{"compound": "TlBi intermetallic", "space_group": "P4/mmm", "method": "HSE06", "density of states within about 0.4 eV of the Fermi level [states/eV per atom]": 0.413}
{"compound": "As2 Ca1 O8 Zr1", "space_group": "I-4m2", "method": "B3LYP", "volume [Å³/atom]": 12.7}
{"compound": "Ir(001) on LiCl(110) (rock salt structure)", "method": "r2SCAN+rVV10 with HSE06 band edges", "electron barrier [eV]": 4.07}
{"compound": "full-Heusler TaFe2Al", "space_group": "Fm-3m", "system": "+0.8% biaxial strain in the (110) plane", "method": "PET-OMat-S (machine-learned potential)", "volume [Å³/atom]": 13.0}
{"compound": "SrZrP2 (strontium zirconium phosphide)", "space_group": "R-3m", "method": "r²SCAN", "bulk modulus [GPa]": 81}
{"compound": "LaV6Sn6 intermetallic", "space_group": "P6/mmm", "system": "(10-11) face, 12.7 Å film", "method": "r²SCAN", "calculated band gap [eV]": 0.00}
{"compound": "ScIr5 intermetallic", "space_group": "Cmmm", "method": "r²SCAN", "electrons per atom (filled shells, Sc 3d)": 2.0, "band centre from the Fermi level (filled shells, Sc 3d) [eV]": -2.89, "electrons per atom (filled shells, Ir 5d)": 7.9, "band centre from the Fermi level (filled shells, Ir 5d) [eV]": -3.44}
{"compound": "Ca2IrCu intermetallic", "space_group": "Amm2", "system": "Ir-193 Moessbauer spectrometry", "method": "r²SCAN", "isomer shift against Ir metal (Ir) [mm/s]": 1.83}
{"compound": "C1 F2 La6 N3", "space_group": "C2/m", "method": "r²SCAN", "elastic constant (C44) [GPa]": 61.2, "elastic constant (C55) [GPa]": 62.7, "elastic constant (C66) [GPa]": 50.1, "elastic constant (C15) [GPa]": -13.6, "elastic constant (C25) [GPa]": 15.2, "elastic constant (C35) [GPa]": 0.8}
{"compound": "GdV intermetallic", "space_group": "Pm-3m", "method": "r²SCAN", "remark": "the magnetic order is undecided", "net magnetic moment [μB/atom]": 3.73}
{"compound": "monoclinic gallium(III) selenide", "system": "nickel-for-gallium substitution (NiGa)", "method": "the study of a defect (r2SCAN, against HSE06's band edges)", "defect's formation energy in mid-gap, under the growth that favours it [eV]": 0.55, "defect's formation energy in mid-gap on its cheapest site, under the growth that favours it [eV]": 0.55}
{"compound": "MnSiPO", "space_group": "Pmc21", "method": "r²SCAN", "bulk modulus [GPa]": 60}